Computed values

RhCu2RbCl8 (P-3); r2SCAN+rVV10; convex hull distance ΔE_hull: 80 meV per atom; cohesive energy: 3.16 eV/atom; crystal density: 3.61 g cm⁻³
Ba2Si3O8 (P21/c), mobile electrons; r2SCAN + spin-orbit coupling; Seebeck coefficient (1e+18 cm⁻³ doping, 600 K): -489 μV K⁻¹; Seebeck coefficient (1e+19 cm⁻³ doping, 600 K): -294 μV K⁻¹; Seebeck coefficient (1e+20 cm⁻³ doping, 600 K): -119 μV K⁻¹
BaSrCu2P2 (P-3m1); r2SCAN; ε2^inter(3 eV): 11; ε2^inter(5 eV): 6.0
Al3Fe4Mn (P4/mmm), uniaxially strained by -1% along [001]; HISS (remark: doubtful: it relaxed to a cell whose proportions differ from the given one's by over 8%); calculated bandgap: 0.00 eV
Hf3ScCsN5 (R3m); r2SCAN+rVV10; mean atomic volume: 13.6 A^3/atom
Pt7Cu/ZnO(10-10) contact; r2SCAN; specific interface energy γi: 1.59 J/m²
SnVO5P (P-1); r2SCAN+U; elastic stiffness C45: 16.5 GPa; elastic stiffness C46: 4.6 GPa; elastic stiffness C56: 0.5 GPa
Ti3O3N2 (Cm), holes; r2SCAN + spin-orbit coupling; Seebeck coefficient (1e+18 cm⁻³ doping, 600 K): 776 μV K⁻¹; Seebeck coefficient (1e+19 cm⁻³ doping, 600 K): 578 μV K⁻¹; Seebeck coefficient (1e+20 cm⁻³ doping, 600 K): 381 μV K⁻¹; Seebeck coefficient (1e+21 cm⁻³ doping, 600 K): 201 μV K⁻¹
Bi2GaLiCs2 (Ibam); r2SCAN+rVV10; shortest Ga–Bi bond length: 2.83 Å; shortest Li–Bi bond length: 3.03 Å; shortest Cs–Bi bond length: 3.77 Å
Ru2Si (Cm); r2SCAN; absorption cross section per unit volume of a small sphere in water from 400 to 700 nm: 10 μm²/μm³; absorption cross section per unit volume of a small sphere in water from 700 to 1350 nm: 3.7 μm²/μm³
Ga8As7P (F-43m), Mg atom occupying a Ga lattice site (MgGa), site multiplicity 16, Wyckoff letter e, coordinates 0.62 0.62 0.62; HSE06; transition level ε(-1/0) measured from the VBM: 0.03 eV; transition level ε(-1/0) measured down from the CBM: 1.46 eV
Bi2Pb2Pd (P4/nmm); r2SCAN; logarithmic average phonon frequency ω_log in r2SCAN: 4.3 meV; clean-limit London penetration depth (r2SCAN): 51 nm; coherence length ξ of the defect-free superconductor calculated with the r2SCAN functional: 68 nm; spread of SC gap Δ(k) over the FS, r2SCAN: 25 %; r2SCAN product λ⟨ω²⟩ of EPC constant and mean square phonon frequency: 48 meV²